We ran r²SCAN on monoclinic CuLi₄Ni₇ (Pm) and found that its unit cell volume is 133.3 Å³, its number of atoms in the cell is 12 and its volume per atom is 11.11 Å³.

We ran optB88-vdW on monoclinic InSbTe₄ (C2/m) and found that its unit cell volume (12 atoms) is 392.6 Å³.

We ran PBE on orthorhombic IrTiP (Pnma) and found that its unit cell volume is 168.6 Å³ and its number of formula units Z is 4.

When rhombohedral AlCuSe₂ (R3̄m) is calculated with r²SCAN, the unit cell volume (hexagonal axes) is 263.3 Å³ and the number of atoms in the cell is 12.

When NaInH4 (Cmcm) is calculated with r2SCAN+D3(BJ), the unit cell volume (24 atoms) is 345.4 Å³.

When hexagonal Zn₅Ag (P6̄2m) is calculated with HSE06, the unit cell volume (Z = 1) is 91.03 Å³.

When cubic Al₃TiN₄ (Pm3̄m) is calculated with PET-OMAD-S (machine-learned potential), the unit cell volume (8 atoms) is 68.86 Å³.

We ran r2SCAN+rVV10 on monoclinic PdS₂O₅ (C2/c) and found that its unit cell volume is 448.0 Å³ and its number of formula units Z is 4.

When monoclinic CF₄ (C2/c) is calculated with LDA, the unit cell volume (Z = 4) is 204.1 Å³.

We ran PBEsol on cubic MoTa₃ (Fm3̄m) and found that its unit cell volume is 271.5 Å³ and its number of formula units Z is 4.

When CoMnO3 (R-3) is calculated with PBE, the unit cell volume (hexagonal axes) is 287.1 Å³ and the number of formula units Z is 6.

We ran r²SCAN on tetragonal BiYO₄ (I4₁/a) and found that its unit cell volume is 317.3 Å³ and its number of atoms in the cell is 24.

When tetragonal Pd₂TiSiGe (I4mm) is calculated with r²SCAN, the unit cell volume (10 atoms) is 158.2 Å³.

When tetragonal In₄RhIr₃ (I4/mmm) is calculated with r²SCAN, the unit cell volume (Z = 2) is 266.9 Å³ and the volume per atom is 16.68 Å³.

We ran r²SCAN on monoclinic HfAuNaO₃ (P2₁/m) and found that its unit cell volume (Z = 2) is 174.0 Å³.

When hexagonal Ti₂PSn (P6₃/mmc) is calculated with vdW-DF2, the unit cell volume is 156.5 Å³ and the number of atoms in the cell is 8.

We ran r²SCAN on Pt4GeSi3 (R3m) and found that its unit cell volume (hexagonal axes, 24 atoms) is 364.9 Å³.

We ran PBEsol on tetragonal SnTiPb₂O₆ (P4/mmm) and found that its unit cell volume (10 atoms) is 128.0 Å³.

We ran r²SCAN on BaTiF6 (Fm-3m) and found that its unit cell volume is 713.6 Å³ and its number of formula units Z is 4.

When trigonal Pt₂MgLaGe₂ (P3̄m1) is calculated with r²SCAN, the unit cell volume (6 atoms) is 117.1 Å³.

We ran PBEsol on tetragonal B₂AsSb (P4̄m2) and found that its unit cell volume (Z = 1) is 62.77 Å³ and its volume per atom is 15.69 Å³.

We ran r2SCAN+U on CrTiO4(SO4) (P3) and found that its unit cell volume (11 atoms) is 148.9 Å³.

When orthorhombic MoN (Pnma) is calculated with r²SCAN, the unit cell volume is 80.48 Å³ and the number of formula units Z is 4.

When tetragonal Al₄InRhSc (P4/mmm) is calculated with HSE06, the unit cell volume (7 atoms) is 124.1 Å³.

We ran r2SCAN+SOC on monoclinic PtRu₂Ta (C2/m) and found that its unit cell volume (Z = 2) is 117.9 Å³ and its volume per atom is 14.73 Å³.

We ran PET-OMat-S (machine-learned potential) on Mg2HgZn2Se5 (R3m) and found that its unit cell volume (hexagonal axes) is 789.8 Å³ and its number of formula units Z is 3.

We ran HISS on Mg2V2O7 (P-1) and found that its unit cell volume is 263.9 Å³ and its number of atoms in the cell is 22.

We ran r2SCAN+rVV10 on trigonal Th₂SbON (P3m1) and found that its unit cell volume is 107.2 Å³ and its number of formula units Z is 1.

We ran r2SCAN+D4 on rhombohedral P₂Cl₇ (R3) and found that its unit cell volume (hexagonal axes, Z = 6) is 1539 Å³.

When orthorhombic ordered PdGe₀.₅Si₀.₅ (Pmn2₁) is calculated with PBEsol, the unit cell volume (8 atoms) is 121.7 Å³.

When monoclinic NiPdGe₂ (P2₁/m) is calculated with MACE-MPA-0 (machine-learned potential), the unit cell volume is 121.2 Å³, the number of atoms in the cell is 8 and the volume per atom is 15.15 Å³.

We ran PET-MAD-S 1.6 (machine-learned potential) on tetragonal Rh₆WMoTi₈ (I4/mmm) and found that its unit cell volume is 482.5 Å³ and its number of atoms in the cell is 32.